Simulation summary

LiAg2TaTe4 (I222); r²SCAN+rVV10; unit cell volume: 464.3 Å³; number of atoms in the cell: 16